With PET-OMAD-S (machine-learned potential), we obtain for CaHfN2 [R-3m] a S at 298.15 K of 78.72 J/(mol K).